First-principles data

We ran r2SCAN+rVV10 on InPb2Te2Br (space group P21/m) and found that its unit cell volume is 397.0 Å³ and its number of atoms in the cell is 12.

When InTi (space group P4/mmm) is calculated with PBEsol, the cell volume V is 36.84 Å³, the number of atoms in the cell is 2 and the volume per atom is 18.42 Å³.

When Sr2BiTaO6 (space group Pmm2) is calculated with rVV10, the unit cell volume (10 atoms) is 171.0 Å³.

When PbSn2Si5 (space group Pm) is calculated with PBE, the unit-cell volume (8 atoms) is 210.1 Å³.

We ran PBEsol on Ti6Hf2ScN11 (space group C2/m) and found that its cell volume is 436.0 Å³ and its number of formula units Z is 2.

When indium (space group I4/mmm) is calculated with r2SCAN, at 300 K with vibrations, the volume of the conventional unit cell (2 atoms) is 54.38 Å³.

When Rh2MnSeO8 (space group P2/m) is calculated with PBEsol (remark: doubtful), the unit cell volume is 121.0 Å³ and the number of atoms in the cell is 12.

We ran r2SCANh on SnZn7Cu16Si8Te16S16 (space group P2) and found that its unit cell volume (Z = 1) is 1421 Å³.

When AgNiNb (space group P63/mmc) is calculated with PBEsol, the cell volume V is 87.35 Å³, the number of formula units Z is 2 and the volume per atom is 14.56 Å³.

When AlCdAsSe (space group R3m) is calculated with mBEEF, the cell volume V (hexagonal axes, Z = 3) is 306.2 Å³.

When MgPd2Sb (space group Fm-3m) is calculated with PBEsol, the unit cell volume is 268.8 Å³ and the number of formula units Z is 4.

We ran r2SCAN+rVV10 on FeCoRb2Se4 (space group Fddd) and found that its conventional cell volume (64 atoms) is 1814 Å³.

When Zr2RuHg (space group P4/mmm) is calculated with LDA, the volume of the unit cell (4 atoms) is 72.99 Å³.

We ran HSE06 on Ba2CuTeO6 (space group I4/mmm) and found that its unit-cell volume (20 atoms) is 271.7 Å³.

When Ga4Mn (space group Im-3m) is calculated with rMS-RPBEl, the volume of the unit cell is 173.1 Å³ and the number of formula units Z is 2.

We ran r2SCAN on Ba(SCN)2 (space group C2/m) and found that its cell volume V is 316.5 Å³ and its number of atoms in the cell is 14.

We ran MACE-MPA-0 (machine-learned potential) on TaTiCrRu (space group P4mm) and found that its volume of the conventional unit cell is 59.35 Å³ and its number of atoms in the cell is 4.

When TaZrCN (space group P4/mmm) is calculated with r2SCAN, the unit cell volume is 46.76 Å³ and the number of atoms in the cell is 4.

When 2H-molybdenum ditelluride is calculated with r2SCAN+rVV10, the unit cell volume (6 atoms) is 154.1 Å³.

We ran PET-MAD-S 1.6 (machine-learned potential) on MgSiSbAs (space group I212121) and found that its volume of the unit cell (16 atoms) is 426.8 Å³ and its volume per atom is 26.68 Å³.

When hafnia (space group P42/nmc) is calculated with vdW-DF-cx, the cell volume V is 66.23 Å³ and the number of formula units Z is 2.

We ran PBEsol on Sn2AuPd2 (space group P3m1) and found that its unit-cell volume is 95.84 Å³ and its number of formula units Z is 1.

We ran PBEsol on K4H4TeSSe2 (space group Cm) and found that its volume of the conventional unit cell is 611.5 Å³ and its number of atoms in the cell is 24.

When PbZnCdO4 (space group Pmma) is calculated with MACE-MPA-0+D3(BJ) (machine-learned potential), the unit cell volume (14 atoms) is 193.2 Å³.

When Sn2Pt2PdNi (space group Pm) is calculated with r2SCAN, the conventional cell volume is 100.6 Å³ and the number of formula units Z is 1.

We ran r2SCAN on SnGa3Ba4 (space group Pmm2) and found that its cell volume V (8 atoms) is 294.3 Å³ and its volume per atom is 36.79 Å³.

When nickel monoaluminide (space group P213) is calculated with r2SCAN, the cell volume V (Z = 4) is 95.92 Å³.

We ran r2SCAN-L on CsGeN (space group P4/nmm) and found that its volume of the unit cell (6 atoms) is 194.6 Å³.

When yttrium scandate (space group R32) is calculated with vdW-DF-cx, the cell volume V (hexagonal axes) is 388.9 Å³ and the number of atoms in the cell is 30.

When glaserite-type V2TmK3O8 is calculated with r2SCAN+rVV10, the cell volume (14 atoms) is 219.0 Å³.

When CoNiTe4 (space group P2/m) is calculated with r2SCAN, the cell volume V (Z = 2) is 274.3 Å³.

We ran SevenNet-0 (machine-learned potential) on Cu3Pd3PtFe (space group Pmm2) and found that its unit cell volume is 110.4 Å³ and its number of formula units Z is 1.